First-principles data

## NbCrCN (space group R3m, #160)
DFT (PBE) results
volume of the unit cell (hexagonal axes): 120.6 Å³
number of formula units Z: 3